Cs2EuH4 (I4/mmm) | r2SCAN+rVV10 | hull distance 56 meV per atom | cohesive energy 2.32 eV per atom | density ρ 4.05 g/cm³
Tl3Mg2NpSe6 (C2/m) | r2SCAN+rVV10 | hull distance 53 meV per atom | cohesive energy 3.69 eV per atom | density ρ 7.20 g/cm³
C6H10N4 (P2_1/c) | r2SCAN+rVV10 | hull distance 104 meV per atom | cohesive energy 4.58 eV per atom | density ρ 1.53 g/cm³
BaSiF6 (R-3m) | r2SCAN meta-GGA | hull distance 40 meV per atom | cohesive energy 5.30 eV per atom | density ρ 4.36 g/cm³ [observed: density 4.29 g/cm³ (rhombohedral)]
C6H13CdNO9 (P21) | r2SCAN+rVV10 | hull distance 82 meV per atom | cohesive energy 4.46 eV per atom | density ρ 2.27 g/cm³
Rb2TcI4Br2 (C2/m) | r2SCAN+rVV10 | hull distance 2 meV per atom | cohesive energy 2.96 eV per atom | density ρ 4.70 g/cm³ | formation enthalpy with spin-orbit coupling -1.048 eV per atom
α-lithium iodate | r2SCAN meta-GGA | hull distance 0.0 meV per atom | cohesive energy 3.27 eV per atom | density ρ 4.52 g/cm³ | formation enthalpy with spin-orbit coupling -0.986 eV per atom [observed: density 4.49 g/cm³ (hexagonal, 298 K, X-ray density), formation enthalpy -122.35 kcal/mol (298 K)]
Ac2O(CN2)2 (C2/c) | r2SCAN meta-GGA | hull distance 0.0 meV per atom | cohesive energy 6.40 eV per atom | density ρ 6.65 g/cm³ | formation enthalpy with spin-orbit coupling -1.473 eV per atom
CsI2 (I4/mmm) | r2SCAN+rVV10 | hull distance 38 meV per atom | cohesive energy 2.43 eV per atom | density ρ 4.13 g/cm³ | formation enthalpy with spin-orbit coupling -1.189 eV per atom
MgIrNbO6 (P4_2nm) | r2SCAN meta-GGA | hull distance 86 meV per atom | cohesive energy 5.68 eV per atom | density ρ 6.74 g/cm³ | formation enthalpy with spin-orbit coupling -2.102 eV per atom | cohesive energy Ec including the spin-orbit interaction 5.60 eV per atom
BaHo2Te4 (Pnma) | r2SCAN+rVV10 (remark: 4f levels left out) | hull distance 0.0 meV per atom | density ρ 6.66 g/cm³ | formation enthalpy with spin-orbit coupling -1.816 eV per atom
Fe(SO4)2 (P1) | r2SCAN+U | hull distance 102 meV per atom | density ρ 2.82 g/cm³
copper(II) selenate (CuSeO4) (C222_1) | r2SCAN meta-GGA | hull distance 54 meV per atom | cohesive energy 3.60 eV per atom | density ρ 4.09 g/cm³
Sn(OH)Cl3·3H2O (P21/c) | r2SCAN+rVV10 | hull distance 4 meV per atom | cohesive energy 3.53 eV per atom | density ρ 2.66 g/cm³ | formation enthalpy with spin-orbit coupling -1.183 eV per atom
KCaPuCl6 (P-31c) | r2SCAN+rVV10 | hull distance 48 meV per atom | cohesive energy 4.17 eV per atom | density ρ 3.17 g/cm³ | formation enthalpy with spin-orbit coupling -2.528 eV per atom
SrMg3(CO3)4 (R32) | r2SCAN meta-GGA | hull distance 13 meV per atom | cohesive energy 5.83 eV per atom | density ρ 3.18 g/cm³